DFT-r2SCAN predicts that Cu3Sr (R-3m) has a unit cell volume (hexagonal axes, Z = 3) of 237.0 Å³ and a volume per atom of 19.75 Å³.

DFT-r2SCAN gives TaNi2Si (I4/mmm) a unit cell volume (Z = 4) of 201.1 Å³ and a volume per atom of 12.57 Å³.

PBE+D3 predicts that SnZnO3 (C2/m) has a unit cell volume (Z = 4) of 254.5 Å³ and a volume per atom of 12.72 Å³.

vdW-DF2 gives Ga3MgBa (I-4m2) a unit cell volume (10 atoms) of 273.1 Å³.

DFT-r2SCAN predicts that chalcopyrite ZnSiP2 (I-42d) has a unit cell volume of 302.7 Å³ and a number of atoms in the cell of 16.

MACE-MPA-0 (machine-learned potential) predicts that BaZnAl3 (I4mm) has a unit cell volume (Z = 2) of 230.1 Å³ and a volume per atom of 23.01 Å³.

PBE+U gives Gd2W3Si4 (P21/c) a unit cell volume (18 atoms) of 308.0 Å³ and a volume per atom of 17.11 Å³.

MACE-MPA-0 (machine-learned potential) predicts that V2Ca2O7 (C2/m) has a unit cell volume of 340.2 Å³, a number of atoms in the cell of 22 and a volume per atom of 15.46 Å³.

DFT-r2SCAN predicts that IrSc2Si (Amm2) has a unit cell volume (8 atoms) of 148.2 Å³.

MACE-MPA-0 (machine-learned potential) gives HfTiCrN3 (P3m1) a unit cell volume of 58.66 Å³ and a number of formula units Z of 1.

DFT-PBEsol gives GaAlPbO4 (Cc) a unit cell volume of 409.4 Å³ and a number of formula units Z of 4.

DFT-r2SCAN predicts that AuInO2 (P63/mmc) has a unit cell volume (8 atoms) of 118.0 Å³.

r2SCAN+rVV10 predicts that LiPbAcTe3 (P21/m) has a unit cell volume (Z = 2) of 407.3 Å³ and a volume per atom of 33.94 Å³.

PBE+D3(BJ) predicts that Al4Sr (I4/mmm) has a unit cell volume (Z = 2) of 215.9 Å³ and a volume per atom of 21.59 Å³.

DFT-PBEsol gives NbCa2N3 (C2/c) a unit cell volume of 362.3 Å³ and a number of atoms in the cell of 24.

DFT-r2SCAN predicts that Ac3VN5 (I4/mcm) has a unit cell volume of 593.3 Å³ and a number of formula units Z of 4.